Task: estimate the r²SCAN result for AsFeP [Pmn2_1].
Answer: isochoric heat capacity (50 K) 5.7 J/(mol K), isochoric heat capacity (100 K) 25.8 J/(mol K), isochoric heat capacity (200 K) 53.4 J/(mol K), isochoric heat capacity (298 K) 63.6 J/(mol K), isochoric heat capacity (600 K) 71.7 J/(mol K) and isochoric heat capacity (1000 K) 73.8 J/(mol K)

Task: estimate the r2SCAN+U result for Rb2MnO4 (rubidium manganate) [Pnma].
Answer: isochoric heat capacity (50 K) 58.8 J/(mol K), isochoric heat capacity (100 K) 93.1 J/(mol K), isochoric heat capacity (200 K) 123.9 J/(mol K), isochoric heat capacity (298 K) 140.0 J/(mol K), isochoric heat capacity (600 K) 161.7 J/(mol K) and isochoric heat capacity (1000 K) 169.4 J/(mol K)

Task: estimate the r²SCAN result for B2Li3O6Y [P2_1/c].
Answer: isochoric heat capacity (50 K) 17 J/(mol K), isochoric heat capacity (100 K) 64 J/(mol K), isochoric heat capacity (200 K) 143 J/(mol K), isochoric heat capacity (298 K) 191 J/(mol K), isochoric heat capacity (600 K) 256 J/(mol K) and isochoric heat capacity (1000 K) 281 J/(mol K)

Task: estimate the r²SCAN result for Sr2Ge3O8 [C2/m].
Answer: isochoric heat capacity (50 K) 35 J/(mol K), isochoric heat capacity (100 K) 95 J/(mol K), isochoric heat capacity (200 K) 188 J/(mol K), isochoric heat capacity (298 K) 242 J/(mol K), isochoric heat capacity (600 K) 299 J/(mol K) and isochoric heat capacity (1000 K) 315 J/(mol K)

Task: estimate the r²SCAN result for B2Ir3Y [P6/mmm].
Answer: isochoric heat capacity (50 K) 43.2 J/(mol K), isochoric heat capacity (100 K) 79.8 J/(mol K), isochoric heat capacity (200 K) 114.0 J/(mol K), isochoric heat capacity (298 K) 129.0 J/(mol K), isochoric heat capacity (600 K) 143.4 J/(mol K) and isochoric heat capacity (1000 K) 147.6 J/(mol K)

Q: What does r²SCAN give for Ca4O6Pt [R-3c]?
A: The isochoric heat capacity (50 K) is 29 J/(mol K), the isochoric heat capacity (100 K) is 94 J/(mol K), the isochoric heat capacity (200 K) is 182 J/(mol K), the isochoric heat capacity (298 K) is 222 J/(mol K), the isochoric heat capacity (600 K) is 258 J/(mol K) and the isochoric heat capacity (1000 K) is 268 J/(mol K).

Q: What does r2SCAN+U give for Bi2MnO6Ti [R3]?
A: The isochoric heat capacity (50 K) is 45 J/(mol K), the isochoric heat capacity (100 K) is 98 J/(mol K), the isochoric heat capacity (200 K) is 171 J/(mol K), the isochoric heat capacity (298 K) is 205 J/(mol K), the isochoric heat capacity (600 K) is 236 J/(mol K) and the isochoric heat capacity (1000 K) is 245 J/(mol K).

Q: What does r²SCAN give for TlHP2O7 [P21/c]?
A: The isochoric heat capacity (50 K) is 41 J/(mol K), the isochoric heat capacity (100 K) is 79 J/(mol K), the isochoric heat capacity (200 K) is 133 J/(mol K), the isochoric heat capacity (298 K) is 169 J/(mol K), the isochoric heat capacity (600 K) is 227 J/(mol K) and the isochoric heat capacity (1000 K) is 251 J/(mol K).

Task: estimate the r2SCAN+rVV10 result for As2Se3 (arsenic selenide) [C2/m].
Answer: isochoric heat capacity (50 K) 49.5 J/(mol K), isochoric heat capacity (100 K) 90.5 J/(mol K), isochoric heat capacity (200 K) 114.0 J/(mol K), isochoric heat capacity (298 K) 119.5 J/(mol K), isochoric heat capacity (600 K) 123.5 J/(mol K) and isochoric heat capacity (1000 K) 124.5 J/(mol K)
Experiment gives As2Se3 (phase not stated) a heat capacity of 121.6 J/(mol K) (298 K).

Task: estimate the r²SCAN result for spinel lithium tetrachlorozincate (Li2ZnCl4).
Answer: isochoric heat capacity (50 K) 44.8 J/(mol K), isochoric heat capacity (100 K) 102.2 J/(mol K), isochoric heat capacity (200 K) 148.4 J/(mol K), isochoric heat capacity (298 K) 161.7 J/(mol K), isochoric heat capacity (600 K) 171.5 J/(mol K) and isochoric heat capacity (1000 K) 173.6 J/(mol K)

Q: What does r2SCAN+rVV10 give for CsPS2Se [Immm]?
A: The isochoric heat capacity (50 K) is 48.5 J/(mol K), the isochoric heat capacity (100 K) is 77.0 J/(mol K), the isochoric heat capacity (200 K) is 100.5 J/(mol K), the isochoric heat capacity (298 K) is 111.0 J/(mol K), the isochoric heat capacity (600 K) is 120.5 J/(mol K) and the isochoric heat capacity (1000 K) is 123.0 J/(mol K).

Task: estimate the r²SCAN result for CsNa2Cl3·2H2O [C2/c].
Answer: isochoric heat capacity (50 K) 78 J/(mol K), isochoric heat capacity (100 K) 143 J/(mol K), isochoric heat capacity (200 K) 194 J/(mol K), isochoric heat capacity (298 K) 217 J/(mol K), isochoric heat capacity (600 K) 245 J/(mol K) and isochoric heat capacity (1000 K) 262 J/(mol K)

Task: estimate the r²SCAN result for AsCu3S2Se2 [Fmm2].
Answer: isochoric heat capacity (50 K) 64.0 J/(mol K), isochoric heat capacity (100 K) 125.6 J/(mol K), isochoric heat capacity (200 K) 173.6 J/(mol K), isochoric heat capacity (298 K) 187.2 J/(mol K), isochoric heat capacity (600 K) 196.0 J/(mol K) and isochoric heat capacity (1000 K) 198.4 J/(mol K)

Task: estimate the r2SCAN+rVV10 result for W3MoTe2Se6 [P-6m2].
Answer: isochoric heat capacity (50 K) 72 J/(mol K), isochoric heat capacity (100 K) 175 J/(mol K), isochoric heat capacity (200 K) 257 J/(mol K), isochoric heat capacity (298 K) 278 J/(mol K), isochoric heat capacity (600 K) 294 J/(mol K) and isochoric heat capacity (1000 K) 298 J/(mol K)

Task: estimate the r²SCAN result for La2TeO6 (lanthanum orthotellurate) [P2_12_12_1].
Answer: isochoric heat capacity (50 K) 34.2 J/(mol K), isochoric heat capacity (100 K) 80.1 J/(mol K), isochoric heat capacity (200 K) 142.2 J/(mol K), isochoric heat capacity (298 K) 175.5 J/(mol K), isochoric heat capacity (600 K) 209.7 J/(mol K) and isochoric heat capacity (1000 K) 218.7 J/(mol K)

Q: What does r²SCAN give for ordered BeGe0.5Si0.5As2 [I-4]?
A: The isochoric heat capacity (50 K) is 17.2 J/(mol K), the isochoric heat capacity (100 K) is 41.2 J/(mol K), the isochoric heat capacity (200 K) is 70.0 J/(mol K), the isochoric heat capacity (298 K) is 83.2 J/(mol K), the isochoric heat capacity (600 K) is 94.8 J/(mol K) and the isochoric heat capacity (1000 K) is 98.0 J/(mol K).

Q: What does r²SCAN give for Cs2U2O7 (cesium diuranate) [C2/m]?
A: The isochoric heat capacity (50 K) is 79 J/(mol K), the isochoric heat capacity (100 K) is 138 J/(mol K), the isochoric heat capacity (200 K) is 200 J/(mol K), the isochoric heat capacity (298 K) is 229 J/(mol K), the isochoric heat capacity (600 K) is 260 J/(mol K) and the isochoric heat capacity (1000 K) is 268 J/(mol K).
In experiments on it, the heat capacity is 231.2 J/(mol K) (298.15 K, low-temperature calorimetry).

Task: estimate the r²SCAN result for Cu6MoSe8Ti [P-42m].
Answer: isochoric heat capacity (50 K) 125 J/(mol K), isochoric heat capacity (100 K) 256 J/(mol K), isochoric heat capacity (200 K) 349 J/(mol K), isochoric heat capacity (298 K) 374 J/(mol K), isochoric heat capacity (600 K) 392 J/(mol K) and isochoric heat capacity (1000 K) 397 J/(mol K)

Q: What does r2SCAN+rVV10 give for KSbSn [P6_3mc]?
A: The isochoric heat capacity (50 K) is 39.0 J/(mol K), the isochoric heat capacity (100 K) is 60.9 J/(mol K), the isochoric heat capacity (200 K) is 70.8 J/(mol K), the isochoric heat capacity (298 K) is 72.9 J/(mol K), the isochoric heat capacity (600 K) is 74.4 J/(mol K) and the isochoric heat capacity (1000 K) is 74.7 J/(mol K).

Task: estimate the r²SCAN result for MgTi2O5 (magnesium dititanate) [C2/c].
Answer: isochoric heat capacity (50 K) 9.6 J/(mol K), isochoric heat capacity (100 K) 44.0 J/(mol K), isochoric heat capacity (200 K) 109.6 J/(mol K), isochoric heat capacity (298 K) 145.6 J/(mol K), isochoric heat capacity (600 K) 183.2 J/(mol K) and isochoric heat capacity (1000 K) 192.8 J/(mol K)
Experiment gives MgTi2O5 (Cmcm) a heat capacity of 147 J/(mol K) (298.15 K).

Task: estimate the r²SCAN result for Ge(SeO3)2 [Pa-3].
Answer: isochoric heat capacity (50 K) 26.1 J/(mol K), isochoric heat capacity (100 K) 67.5 J/(mol K), isochoric heat capacity (200 K) 126.0 J/(mol K), isochoric heat capacity (298 K) 161.1 J/(mol K), isochoric heat capacity (600 K) 203.4 J/(mol K) and isochoric heat capacity (1000 K) 216.0 J/(mol K)

Q: What does r²SCAN give for ZnZr2 [I4/mmm]?
A: The isochoric heat capacity (50 K) is 27.0 J/(mol K), the isochoric heat capacity (100 K) is 54.0 J/(mol K), the isochoric heat capacity (200 K) is 68.7 J/(mol K), the isochoric heat capacity (298 K) is 72.0 J/(mol K), the isochoric heat capacity (600 K) is 74.1 J/(mol K) and the isochoric heat capacity (1000 K) is 74.7 J/(mol K).

Task: estimate the r²SCAN result for K(H3PO4)(H2PO4) [P21/c].
Answer: isochoric heat capacity (50 K) 56 J/(mol K), isochoric heat capacity (100 K) 99 J/(mol K), isochoric heat capacity (200 K) 155 J/(mol K), isochoric heat capacity (298 K) 202 J/(mol K), isochoric heat capacity (600 K) 291 J/(mol K) and isochoric heat capacity (1000 K) 342 J/(mol K)

Q: What does r2SCAN+U give for MnO5PV [P-1]?
A: The isochoric heat capacity (50 K) is 15.2 J/(mol K), the isochoric heat capacity (100 K) is 50.4 J/(mol K), the isochoric heat capacity (200 K) is 104.0 J/(mol K), the isochoric heat capacity (298 K) is 136.0 J/(mol K), the isochoric heat capacity (600 K) is 176.0 J/(mol K) and the isochoric heat capacity (1000 K) is 190.4 J/(mol K).

Q: What does r²SCAN give for LiLuO8W2 [P2/c]?
A: The isochoric heat capacity (50 K) is 38 J/(mol K), the isochoric heat capacity (100 K) is 95 J/(mol K), the isochoric heat capacity (200 K) is 176 J/(mol K), the isochoric heat capacity (298 K) is 221 J/(mol K), the isochoric heat capacity (600 K) is 272 J/(mol K) and the isochoric heat capacity (1000 K) is 289 J/(mol K).

Q: What does r2SCAN+U give for pyrochlore Mn2O7Sc2?
A: The isochoric heat capacity (50 K) is 19 J/(mol K), the isochoric heat capacity (100 K) is 65 J/(mol K), the isochoric heat capacity (200 K) is 150 J/(mol K), the isochoric heat capacity (298 K) is 199 J/(mol K), the isochoric heat capacity (600 K) is 251 J/(mol K) and the isochoric heat capacity (1000 K) is 265 J/(mol K).

Q: What does r2SCAN+U give for Li2FeBr4 [Cmmm]?
A: The isochoric heat capacity (50 K) is 68.6 J/(mol K), the isochoric heat capacity (100 K) is 126.0 J/(mol K), the isochoric heat capacity (200 K) is 158.9 J/(mol K), the isochoric heat capacity (298 K) is 167.3 J/(mol K), the isochoric heat capacity (600 K) is 172.9 J/(mol K) and the isochoric heat capacity (1000 K) is 173.6 J/(mol K).

Q: What does r²SCAN give for Cd2OS [Cmc2_1]?
A: The isochoric heat capacity (50 K) is 32.4 J/(mol K), the isochoric heat capacity (100 K) is 56.8 J/(mol K), the isochoric heat capacity (200 K) is 80.8 J/(mol K), the isochoric heat capacity (298 K) is 89.6 J/(mol K), the isochoric heat capacity (600 K) is 97.2 J/(mol K) and the isochoric heat capacity (1000 K) is 98.8 J/(mol K).

Task: estimate the r²SCAN result for AlVO4 (aluminium vanadate) [Cmcm].
Answer: isochoric heat capacity (50 K) 6.0 J/(mol K), isochoric heat capacity (100 K) 28.8 J/(mol K), isochoric heat capacity (200 K) 74.4 J/(mol K), isochoric heat capacity (298 K) 100.8 J/(mol K), isochoric heat capacity (600 K) 132.6 J/(mol K) and isochoric heat capacity (1000 K) 142.8 J/(mol K)

Q: What does r2SCAN+rVV10 give for Ca3Sb4Sr2 [P2_1/c]?
A: The isochoric heat capacity (50 K) is 102.6 J/(mol K), the isochoric heat capacity (100 K) is 174.6 J/(mol K), the isochoric heat capacity (200 K) is 209.7 J/(mol K), the isochoric heat capacity (298 K) is 217.8 J/(mol K), the isochoric heat capacity (600 K) is 222.3 J/(mol K) and the isochoric heat capacity (1000 K) is 224.1 J/(mol K).

Task: estimate the r²SCAN result for AgO6Y3 [P-1].
Answer: isochoric heat capacity (50 K) 28 J/(mol K), isochoric heat capacity (100 K) 82 J/(mol K), isochoric heat capacity (200 K) 161 J/(mol K), isochoric heat capacity (298 K) 200 J/(mol K), isochoric heat capacity (600 K) 235 J/(mol K) and isochoric heat capacity (1000 K) 244 J/(mol K)

Q: What does r²SCAN give for NaS4SiY [P2_1]?
A: The isochoric heat capacity (50 K) is 42.7 J/(mol K), the isochoric heat capacity (100 K) is 91.7 J/(mol K), the isochoric heat capacity (200 K) is 136.5 J/(mol K), the isochoric heat capacity (298 K) is 153.3 J/(mol K), the isochoric heat capacity (600 K) is 168.7 J/(mol K) and the isochoric heat capacity (1000 K) is 172.2 J/(mol K).